Compound, Space group, Method, Result
cubic MgHf2Os, "Fm-3m, No. 225", r²SCAN, conventional cell volume 295.5 Å³; number of formula units Z 4
cubic TaCr2, "Fd-3m, No. 227", PBEsol, unit cell volume (24 atoms) 322.3 Å³
monoclinic ordered Mg0.5Zn0.5O, "C2/c, No. 15", SevenNet-l3i5+D3(BJ) (machine-learned potential), volume of the conventional unit cell 308.8 Å³; number of atoms in the cell 32
monoclinic Be4SiN4, "Pm, No. 6", PBE, volume of the unit cell (18 atoms) 137.0 Å³